Computed values

[HSE06] NaCuZrS3 (Cmcm): clamped-ion dielectric permittivity ε(∞) = 6.87, real part of the refractive index = 2.62, refractive index anisotropy (Δn) = 0.674, sub-gap reflectivity R = 0.200, electronic contribution to the polarizability = 18.6 Å³ per formula unit
[r²SCAN] CaCu3O4 (Cmmm), [010] axis strained uniaxially by -1%: maximum spin magnetic moment on a single atom = 0.571 Bohr magnetons, E(ε) − E(0) = 1.239 meV/atom, σ_uniaxial (tensile > 0) = -3.310 GPa
[r²SCAN] a-Y2O3, C at the Y position, site-averaged, E_F at VBM, chemical potentials referenced to graphite and hcp Y (remark: the same calculation in HSE06 failed its lab check; a learned potential made the glass): defect formation energy E_f in the +1 charge state = 5.14 eV, defect formation energy E_f in the 0 charge state = 8.66 eV, defect formation energy E_f in the -1 charge state = 10.30 eV
[r²SCAN] Ti2GaN (P63/mmc): electrical resistivity at 300 K = 22 uOhm cm
[r²SCAN] Ir2FeGa (Fm-3m): density of states at the Fermi level = 0.52 per eV per atom
[r²SCAN] Ba4Re6O19 (I23): λ at the reflectance dip = 480 nm, R at the reflectance dip = 6 %
[HSE06 with spin–orbit coupling] Cs2KYF6 (Fm-3m), hole carriers (remark: The holes are so heavy that they may hop rather than move in bands, which the calculation assumes): Seebeck coefficient S at T = 900 K and doping concentration 1e+18 cm⁻³ = 953 μV/K, Seebeck coefficient S at T = 900 K and doping concentration 1e+19 cm⁻³ = 755 μV/K, Seebeck coefficient S at T = 900 K and doping concentration 1e+20 cm⁻³ = 557 μV/K, Seebeck coefficient S at T = 900 K and doping concentration 1e+21 cm⁻³ = 358 μV/K
[r²SCAN+rVV10] Mg0.756Zn0.244Se (F-43m), statistically disordered mixed crystal: mixing enthalpy ΔH_mix = 10.0 meV/atom, solid-solution interaction parameter W = 0.108 eV per shared site, D_calc = 3.74 g cm⁻³, excess volume relative to Vegard's law = 0.0 %